Calculations on Mg substituting for Al (Mg_{Al}) in AlLa2O6Sc (space group P2_1/c) with r²SCAN with HSE06 band edges yield an unpaired-spin count for q = +1 of 0.00, an unpaired-spin count for q = 0 of 1 and an unpaired-spin count for q = -1 of 0.00.

Calculations on AlC3NSn3 (space group Pm) with DFT (PBEsol) yield a lowest zone-center optical phonon frequency (negative if imaginary) of 96.94 cm^-1.

With DFT (PBEsol), we obtain for AsGa2In2Sb3 (space group Pmm2) (remark: without LO-TO splitting) a highest Γ-point phonon frequency of 221 cm^-1.

Calculations on CoFeGdSi2 (space group I-4m2) with r2SCAN meta-GGA yield a mean Bader effective charge QB of Gd of 1.59 e, a mean Bader effective charge QB of Fe of -0.44 e, a mean Bader effective charge QB of Co of -0.61 e and a mean Bader effective charge QB of Si of -0.27 e.

With r2SCAN meta-GGA, we obtain for a neutral O interstitial in CdRhF6 (space group R-3) (32-atom cell) a total spin moment ms of the cell of 4 μ_B and a maximum atom-resolved spin moment of 0.640 μ_B.

Measurements on unstrained O3W (phase not stated) find a band gap of 2.6 eV (direct). Calculations on O3W (space group P2_1/c) (+2.4% shear, axes [001] and [010]) with r2SCAN meta-GGA (remark: doubtful: two programs disagree under PBEsol) yield a calculated bandgap energy of 2.23 eV.

With harmonic phonons in HSE06 (as a correction to r²SCAN's), we obtain for GeO3Sr (space group Pm-3m) (element: Sr) a 1D u_rms (Sr, 0 K, HSE06) of 0.0371 Å and a 1D u_rms (Sr, 298 K, HSE06) of 0.068 Å.

With r²SCAN+DMFT at 600 K with a fixed double counting, paramagnetic, with an assumed rate for phonons, we obtain for L21 GeMnNi2 a dc resistivity ρ at T = 600 K (DMFT) of 89 μΩ cm and a thermopower S (DMFT, PM phase, 600 K) of 16 uV/K.

Calculations on the interface of GaAsSb (Sb fraction 0.4375) with AlAs on a (001) AlAs substrate with HSE06+SOC yield an Ec(AlAs) - Ec(GaAs0.5625Sb0.4375) of -0.0567 eV, an Ev(GaAs0.5625Sb0.4375) - Ev(AlAs) of 1.19 eV, a calculated energy gap of GaAs0.5625Sb0.4375 of 0.862 eV and a calculated energy gap of AlAs of 1.99 eV.

With r2SCAN meta-GGA, we obtain for a defect pair of N on a lattice site and Zn on a lattice site (N_{Si}–Zn_{Si}) in diamond cubic Si (space group Fd-3m) an E_bind ((N_{Si}-Zn_{Si})⁰ from N_{Si}⁺¹ + Zn_{Si}⁻¹, positive means attraction) of 1.78 eV and an E_bind ((N_{Si}-Zn_{Si})⁻¹ from N_{Si}⁰ + Zn_{Si}⁻¹, positive means attraction) of 1.85 eV.

Calculations on C6H4MoN6O8Zn2 (space group I-42m) with HSE06 hybrid DFT yield a high-frequency dielectric constant ε∞ of 2.34, an optical refractive index of 1.53, an optical anisotropy Δn of 0.078, a sub-bandgap reflectance of 0.044 and an optical polarizability of 31.8 Å³ per formula unit.

Calculations on valence-band holes in Sb2Te3 (space group C2/m) with r²SCAN+SOC (remark: The undoped crystal's own electrons and holes change the coefficient by 10 μV/K or more up to 10¹⁹ per cm³ at 600 K and up to 10²⁰ at 900 K, and the second set's often at heavier doping and lower temperature too. Those values, of which some even have their sign reversed, hang on the gap, and on giving electrons and holes the same relaxation time. r2SCAN usually makes a gap too narrow. HSE06 gives these bands a gap of 0.38 eV) yield a 900 K Seebeck coefficient when doped to 1e+18 carriers per cubic centimeter of -36 uV/K, a 900 K Seebeck coefficient when doped to 1e+19 carriers per cubic centimeter of 38 uV/K, a 900 K Seebeck coefficient when doped to 1e+20 carriers per cubic centimeter of 212 uV/K and a 900 K Seebeck coefficient when doped to 1e+21 carriers per cubic centimeter of 97 uV/K.

With derived from HSE06 and from an estimate of the branch point (r²SCAN), we obtain for orthorhombic N2SiZn a shifted branch-point energy relative to the valence band maximum of 2.915 eV.

As measured, Sn3N4 (Fd-3m) has a bulk modulus of 149 GPa (γ, spinel, equation of state). Calculations on spinel Sn3N4 (space group Fd-3m) with revPBE+D3 yield a bulk modulus B of 171 GPa.

Calculations on As4Ga3K3 (space group Pnna) with r²SCAN+rVV10 yield a m*_DOS (electrons) of 0.15 m_e, a NC (300 K) of 1.4e+18 cm^-3, an energy difference between the first and second conduction bands of 0.20 eV, an effective hole mass of 0.82 m_e, a hole density-of-states effective mass of 1.4 m_e and an effective density of states in the valence band at 300 K of 4.2e+19 cm^-3.

Calculations on C4LaY (space group C2/m) with r2SCAN meta-GGA yield a 44 component of the elastic stiffness tensor in Voigt notation of 57.4 GPa, a 55 component of the elastic stiffness tensor in Voigt notation of 104 GPa, a 66 component of the elastic stiffness tensor in Voigt notation of 26.9 GPa, a 15 component of the elastic stiffness tensor in Voigt notation of -101 GPa, a 25 component of the elastic stiffness tensor in Voigt notation of 27.2 GPa and a 35 component of the elastic stiffness tensor in Voigt notation of -6.1 GPa.

Calculations on the (22-1) face of lithiowodginite (LiO8Ta3) (top layer O, then O, 2 O, O, O and LiTa3) with r2SCAN meta-GGA yield an energy of occupied surface states above the valence band maximum of 0.44 eV and a mean in-plane tensile surface stress of 1.2 N/m.

Calculations on a dilute Sn solute in Ti2AlN (space group P63/mmc) with r2SCAN meta-GGA (remark: it replaces Al; with a chemical potential of -0.78 eV for the replaced atom) yield a solution enthalpy referenced to the pure solute element of -0.63 eV.

Calculations on Sr2Pt3GaAl4 (space group P-4m2) with r2SCAN meta-GGA yield a per-atom electron population of the occupied Pt(5d) states of 9.2, a centroid of the occupied Pt 5d PDOS (EF = 0) of -3.69 eV, a per-atom electron population of the occupied Ga(4s) states of 1.1, a centroid of the occupied Ga 4s PDOS (EF = 0) of -6.77 eV, a per-atom electron population of the occupied Ga(4p) states of 2.5 and a centroid of the occupied Ga 4p PDOS (EF = 0) of -3.22 eV.

Calculations on Cl6Na2SrV (space group R3) with r²SCAN+U+rVV10 yield an effective density of states in the valence band at 300 K of 1.8e+21 cm^-3, an energy offset ΔE to the next same-spin valence band of 0.00 eV and a splitting between the highest spin-up and highest spin-down valence states of 2.33 eV.

With DFT-LDA, we obtain for VWSi2C4 (space group P3m1) a DOS near EF (about ±0.2 eV) of 0.338 states/eV per atom.

With DFT (PBEsol), we obtain for Cu2IrMo2Pt3 (space group Pmm2) a lowest zone-center optical phonon frequency (negative if imaginary) of 54.77 cm^-1.

With r²SCAN+SOC, we obtain for La2Fe3Co (space group R-3m) a spin magnetization μ₀M of 0.80 T.

With r2SCAN meta-GGA, we obtain for LaRu2GeN (space group Cmcm) a magnitude of CQ(Ru) of 66.2 MHz, a highest zero-field quadrupole resonance frequency of the Ru nuclei of 17.8 MHz, a Vzz(Ge) of 2.88 ×10²¹ V/m², a quadrupole asymmetry parameter for germanium of 0.54, a magnitude of CQ(Ge) of 13.6 MHz and a highest zero-field quadrupole resonance frequency of the Ge nuclei of 2.22 MHz.

Calculations on Ca4Na6O26S6 (space group P1) with r2SCAN meta-GGA yield a G-modulus of 23 GPa and a Young modulus of 58 GPa.

With r2SCAN meta-GGA, we obtain for Cu4F12Sr (space group Im-3) a mean Bader effective charge QB of Sr of 1.72 e, a mean Bader effective charge QB of Cu of 1.64 e and a mean Bader effective charge QB of F of -0.69 e.

Calculations on the 2p3/2 core orbital of scandium in O12Sc6W (space group R-3) with HSE06 hybrid DFT yield a VBM-referenced binding energy (BE) of 397.76 eV.

With r2SCAN meta-GGA, we obtain for Ga2RhY8 (space group C2/m) a λ_dip (reflectance) of 410 nm and a reflectivity at the bottom of the spectral dip of 45 %.

Calculations on Pr(HCO2)3 (space group R3m) with r2SCAN meta-GGA (remark: signs depend on the cell's orientation) yield a r22^el of -1.15 pm/V, a r51^el of -0.01 pm/V, a r33^el of 0.32 pm/V and a r13^el of -0.01 pm/V.

With r²SCAN+U, we obtain for σ-Ni2O7P2 (600 K) a lattice thermal conductivity (kL) of 2.1 W/mK, a lattice thermal conductivity without isotope scattering of 2.1 W/mK, a lattice thermal conductivity at a crystallite size of 100 nm of 1.8 W/mK, a phonon thermal diffusivity Dph of 0.61 mm²/s, a volumetric heat capacity at constant volume of 3.43 MJ/(m³ K) and a heat-capacity-weighted mean anharmonic linewidth relative to frequency (%) of 7.5.

With PET-OMat-S (machine-learned potential), we obtain for C4PtSi4Sn (space group P3m1) a lowest zone-center optical phonon frequency (negative if imaginary) of 50.33 cm^-1.

Calculations on Sm substituting for Ca (Sm_{Ca}) in Ca2Hf7O16 (space group R-3) (defect formation energy minimized over growth conditions) with r²SCAN with HSE06 band edges yield a formation energy with the Fermi level at midgap of -1.46 eV.